First-principles data

compound & symmetry & case & functional & result \\
\hline
copper bismuth oxide (Bi2CuO4) & I4/mmm & - & r2SCAN & elastic constant C11 243 GPa; elastic constant C12 157 GPa; elastic constant C13 82.7 GPa; elastic constant C33 215 GPa; elastic constant C44 37.3 GPa; elastic constant C66 104 GPa \\
ordered Sr0.75Ca0.25Te & Cmmm & positive charge carriers (holes) & HSE06 + spin-orbit coupling & S at carrier concentration 1e+18 cm⁻³ and T = 300 K 454 μV K⁻¹; S at carrier concentration 1e+19 cm⁻³ and T = 300 K 260 μV K⁻¹; S at carrier concentration 1e+20 cm⁻³ and T = 300 K 97 μV K⁻¹; S at carrier concentration 1e+21 cm⁻³ and T = 300 K 27 μV K⁻¹ \\
Cd7ZnTe8 & F-43m & interstitial H & DD-RSH-CAM & transition level ε(+/-) measured from the VBM 1.37 eV; transition level ε(+/-) measured down from the CBM 0.64 eV \\
Ag2Al7Ca2La & R-3m & - & PBEsol & enthalpy of formation -0.38 eV per atom \\
HfNO2Sc & I2_12_12_1 & (001)-plane biaxial strain: +2%, cell clamped out of plane & HSE06 & nearest-neighbor distance averaged over all atoms 2.098 Å; shortest Hf–neighbor distance in the first coordination shell 2.061 Å; first-shell Hf bond distance (max.) 2.205 Å \\
PdRuTi2 & P4/mmm & - & r2SCAN & DOS(E_F) 0.94 per eV per atom \\
CeGeOZn & P4/nmm & - & HSE06 & magnitude of the largest Ce magnetic moment within atomic spheres 0.83 Bohr magnetons \\
Al2As3GaGe2 & R3m & (11-23) surface plane & r2SCAN & surface energy σ 0.97 J/m2 \\
scandium tellurate (Sc2TeO6) & P4_2/mnm & vacancy on the Te sublattice & r²SCAN with HSE06 band edges & transition level ε(4+/3+) measured from the VBM 0.33 eV; transition level ε(4+/3+) measured down from the CBM 4.02 eV; transition level ε(3+/2+) measured from the VBM 1.25 eV; transition level ε(3+/2+) measured down from the CBM 3.10 eV; transition level ε(2+/+) measured from the VBM 1.27 eV; transition level ε(2+/+) measured down from the CBM 3.08 eV \\
HgMg2Te3 & Cc & interstitial Te & HSE06 & transition level ε(2+/0) measured from the VBM 0.38 eV; transition level ε(2+/0) measured down from the CBM 1.70 eV \\
LaMg5Pd2 & Immm & - & r2SCAN & imaginary dielectric function ε_2 (interband only) at 0.5 eV 107; imaginary dielectric function ε_2 (interband only) at 0.75 eV 61; imaginary dielectric function ε_2 (interband only) at 1 eV 37; imaginary dielectric function ε_2 (interband only) at 1.25 eV 26; imaginary dielectric function ε_2 (interband only) at 1.5 eV 17; imaginary dielectric function ε_2 (interband only) at 2 eV 10 \\
Cu6In6Zr & Immm & - & r2SCAN & colour parameter L* 80; CIELAB red-green coordinate a* 1; CIELAB b* (+ yellow, − blue) -5; metric chroma C*_ab 5 \\
As2IrLa2O2Pd & P-4m2 & - & r2SCAN & enthalpy of formation -2.03 eV per atom \\
AgBS2 & C2/c & (11-1) surface plane, S-terminated, with Ag beneath, from the bulk band edges & HSE06 & CBM depth below vacuum 4.34 eV \\
ordered CaMg0.5Zn2.5 & Cmcm & neutral vacancy on the Mg sublattice, Mg-rich growth conditions & r2SCAN & formation energy without structural relaxation 0.64 eV \\
Ga2NTi6 & Fm-3m & - & r2SCAN & enthalpy of formation -0.74 eV per atom \\